First-principles data

With r2SCAN+rVV10, we obtain for hexagonal barium titanium sulfide (space group P6₃/mmc, #194) a mass per unit volume of 4.10 g/cm³, a signed distance to the hull of all other phases (positive above) of 11 meV atom⁻¹, a cohesive energy of 5.24 eV atom⁻¹ and an electronic DOS g(EF) of 0.06 per eV per atom.